Simulation summary

Crystal; Space group; Theory; Result
La6AsP2Te3; No. 12; r²SCAN+rVV10; "electric field gradient (EFG) V_zz at arsenic nuclei 1.20 ×10²¹ V/m²; asymmetry parameter η of the As EFG tensor 0.18; modulus of the arsenic nuclear quadrupole coupling e²Qq/h 9.05 MHz; highest NQR transition frequency for As 4.55 MHz; electric field gradient (EFG) V_zz at phosphorus nuclei 0.39 ×10²¹ V/m²; asymmetry parameter η of the P EFG tensor 0.34"
ErBi2O4I; P4/mmm; DFT-r2SCAN; "electric field gradient (EFG) V_zz at bismuth nuclei -21.7 ×10²¹ V/m²; asymmetry parameter η of the Bi EFG tensor 0.00; modulus of the bismuth nuclear quadrupole coupling e²Qq/h 222 MHz; highest NQR transition frequency for Bi 36.9 MHz; electric field gradient (EFG) V_zz at oxygen nuclei 6.32 ×10²¹ V/m²; asymmetry parameter η of the O EFG tensor 0.82"
Ni2AuZn3; No. 123; DFT-r2SCAN; "electric field gradient (EFG) V_zz at nickel nuclei 0.38 ×10²¹ V/m²; asymmetry parameter η of the Ni EFG tensor 0.00; modulus of the nickel nuclear quadrupole coupling e²Qq/h 1.47 MHz; highest NQR transition frequency for Ni 0.735 MHz"
La4PdN; C2/c; DFT-r2SCAN; "electric field gradient (EFG) V_zz at nitrogen nuclei -1.18 ×10²¹ V/m²; asymmetry parameter η of the N EFG tensor 0.02; modulus of the nitrogen nuclear quadrupole coupling e²Qq/h 0.582 MHz; highest NQR transition frequency for N 0.439 MHz"
GdBiF6; No. 38; DFT-r2SCAN; "electric field gradient (EFG) V_zz at gadolinium nuclei 12.0 ×10²¹ V/m²; asymmetry parameter η of the Gd EFG tensor 0.42; modulus of the gadolinium nuclear quadrupole coupling e²Qq/h 367 MHz; highest NQR transition frequency for Gd 189 MHz; electric field gradient (EFG) V_zz at bismuth nuclei 1.24 ×10²¹ V/m²; asymmetry parameter η of the Bi EFG tensor 0.50"
Ba5Ru2O10; No. 194; DFT-r2SCAN; "electric field gradient (EFG) V_zz at ruthenium nuclei -1.78 ×10²¹ V/m²; asymmetry parameter η of the Ru EFG tensor 0.04; modulus of the ruthenium nuclear quadrupole coupling e²Qq/h 19.8 MHz; highest NQR transition frequency for Ru 5.93 MHz"
CsUOSe2; P21/m; r²SCAN+rVV10; "electric field gradient (EFG) V_zz at cesium nuclei -4.70 ×10²¹ V/m²; asymmetry parameter η of the Cs EFG tensor 0.47; modulus of the cesium nuclear quadrupole coupling e²Qq/h 0.390 MHz; highest NQR transition frequency for Cs 0.082 MHz; electric field gradient (EFG) V_zz at oxygen nuclei -1.01 ×10²¹ V/m²; asymmetry parameter η of the O EFG tensor 0.23"
BaRhPdSi2; No. 119; DFT-r2SCAN; "electric field gradient (EFG) V_zz at barium nuclei -9.68 ×10²¹ V/m²; asymmetry parameter η of the Ba EFG tensor 0.00; modulus of the barium nuclear quadrupole coupling e²Qq/h 55.3 MHz; highest NQR transition frequency for Ba 27.6 MHz; electric field gradient (EFG) V_zz at rhodium nuclei -1.91 ×10²¹ V/m²; asymmetry parameter η of the Rh EFG tensor 0.00"
SrCaHfSnO6; No. 216; DFT-r2SCAN; "electric field gradient (EFG) V_zz at strontium nuclei 0.00 ×10²¹ V/m²; electric field gradient (EFG) V_zz at calcium nuclei 0.00 ×10²¹ V/m²; electric field gradient (EFG) V_zz at hafnium nuclei 0.00 ×10²¹ V/m²; electric field gradient (EFG) V_zz at tin nuclei 0.00 ×10²¹ V/m²; electric field gradient (EFG) V_zz at oxygen nuclei 3.18 ×10²¹ V/m²; asymmetry parameter η of the O EFG tensor 0.40"
K5SnSb3; No. 14; r²SCAN+rVV10; "electric field gradient (EFG) V_zz at tin nuclei -5.65 ×10²¹ V/m²; asymmetry parameter η of the Sn EFG tensor 0.75"
Pa2PN5; No. 15; DFT-r2SCAN; "electric field gradient (EFG) V_zz at phosphorus nuclei 1.10 ×10²¹ V/m²; asymmetry parameter η of the P EFG tensor 0.85"
C9H12OS5; No. 2; r²SCAN+rVV10; "electric field gradient (EFG) V_zz at oxygen nuclei -19.0 ×10²¹ V/m²; asymmetry parameter η of the O EFG tensor 0.92; modulus of the oxygen nuclear quadrupole coupling e²Qq/h 11.7 MHz; highest NQR transition frequency for O 3.15 MHz"
Sr2ScVO6; No. 225; DFT-r2SCAN; "electric field gradient (EFG) V_zz at strontium nuclei 0.00 ×10²¹ V/m²; electric field gradient (EFG) V_zz at scandium nuclei 0.00 ×10²¹ V/m²; electric field gradient (EFG) V_zz at vanadium nuclei 0.00 ×10²¹ V/m²; electric field gradient (EFG) V_zz at oxygen nuclei 1.64 ×10²¹ V/m²; asymmetry parameter η of the O EFG tensor 0.00; modulus of the oxygen nuclear quadrupole coupling e²Qq/h 1.02 MHz"
SrPdZnSn2; P4/nmm; DFT-r2SCAN; "electric field gradient (EFG) V_zz at strontium nuclei 3.75 ×10²¹ V/m²; asymmetry parameter η of the Sr EFG tensor 0.00; modulus of the strontium nuclear quadrupole coupling e²Qq/h 27.7 MHz; highest NQR transition frequency for Sr 4.61 MHz; electric field gradient (EFG) V_zz at palladium nuclei -3.29 ×10²¹ V/m²; asymmetry parameter η of the Pd EFG tensor 0.00"
MoRh2Pt6; No. 136; DFT-r2SCAN; "electric field gradient (EFG) V_zz at molybdenum nuclei -1.47 ×10²¹ V/m²; modulus of the molybdenum nuclear quadrupole coupling e²Qq/h 0.784 MHz; highest NQR transition frequency for Mo 0.233 MHz; electric field gradient (EFG) V_zz at rhodium nuclei -1.51 ×10²¹ V/m²; asymmetry parameter η of the Rh EFG tensor 0.50"
Y2Ru3PtSi4; No. 115; DFT-r2SCAN; "electric field gradient (EFG) V_zz at yttrium nuclei -6.10 ×10²¹ V/m²; asymmetry parameter η of the Y EFG tensor 0.06"
LaY2Mg3RhIr2; No. 38; DFT-r2SCAN; "electric field gradient (EFG) V_zz at lanthanum nuclei -2.25 ×10²¹ V/m²; modulus of the lanthanum nuclear quadrupole coupling e²Qq/h 11.2 MHz; highest NQR transition frequency for La 2.35 MHz; electric field gradient (EFG) V_zz at yttrium nuclei 3.48 ×10²¹ V/m²; asymmetry parameter η of the Y EFG tensor 0.80"
CuZn5Ga; C2/c; DFT-r2SCAN; "electric field gradient (EFG) V_zz at copper nuclei -2.19 ×10²¹ V/m²; asymmetry parameter η of the Cu EFG tensor 0.31; modulus of the copper nuclear quadrupole coupling e²Qq/h 11.6 MHz; highest NQR transition frequency for Cu 5.91 MHz; electric field gradient (EFG) V_zz at gallium nuclei 6.22 ×10²¹ V/m²; asymmetry parameter η of the Ga EFG tensor 0.50"
YTiCo11; No. 44; DFT-r2SCAN; "electric field gradient (EFG) V_zz at yttrium nuclei 1.58 ×10²¹ V/m²; asymmetry parameter η of the Y EFG tensor 0.46; electric field gradient (EFG) V_zz at titanium nuclei -2.95 ×10²¹ V/m²; asymmetry parameter η of the Ti EFG tensor 0.90; modulus of the titanium nuclear quadrupole coupling e²Qq/h 17.6 MHz; highest NQR transition frequency for Ti 3.44 MHz"
TaNb2Au; No. 65; DFT-r2SCAN; "electric field gradient (EFG) V_zz at tantalum nuclei 1.94 ×10²¹ V/m²; modulus of the tantalum nuclear quadrupole coupling e²Qq/h 149 MHz; highest NQR transition frequency for Ta 31.8 MHz; electric field gradient (EFG) V_zz at niobium nuclei 5.17 ×10²¹ V/m²; asymmetry parameter η of the Nb EFG tensor 0.14"
Rb2Mg2BiAs; P4mm; r²SCAN+rVV10; "electric field gradient (EFG) V_zz at magnesium nuclei 0.49 ×10²¹ V/m²; asymmetry parameter η of the Mg EFG tensor 0.85; modulus of the magnesium nuclear quadrupole coupling e²Qq/h 2.35 MHz; highest NQR transition frequency for Mg 0.638 MHz; electric field gradient (EFG) V_zz at bismuth nuclei 15.9 ×10²¹ V/m²; asymmetry parameter η of the Bi EFG tensor 0.00"
CeZr2N4; R-3m; DFT-r2SCAN; "electric field gradient (EFG) V_zz at cerium nuclei 17.3 ×10²¹ V/m²; asymmetry parameter η of the Ce EFG tensor 0.00; electric field gradient (EFG) V_zz at zirconium nuclei 7.70 ×10²¹ V/m²; asymmetry parameter η of the Zr EFG tensor 0.00; modulus of the zirconium nuclear quadrupole coupling e²Qq/h 32.8 MHz; highest NQR transition frequency for Zr 9.83 MHz"
Y2IrAuC; P4/mmm; DFT-r2SCAN; "electric field gradient (EFG) V_zz at yttrium nuclei -12.9 ×10²¹ V/m²; asymmetry parameter η of the Y EFG tensor 0.49; electric field gradient (EFG) V_zz at carbon nuclei -3.54 ×10²¹ V/m²; asymmetry parameter η of the C EFG tensor 0.00"
La4MgGa2; No. 166; DFT-r2SCAN; "electric field gradient (EFG) V_zz at magnesium nuclei -0.25 ×10²¹ V/m²; asymmetry parameter η of the Mg EFG tensor 0.00; modulus of the magnesium nuclear quadrupole coupling e²Qq/h 1.20 MHz; highest NQR transition frequency for Mg 0.359 MHz; electric field gradient (EFG) V_zz at gallium nuclei -0.91 ×10²¹ V/m²; asymmetry parameter η of the Ga EFG tensor 0.00"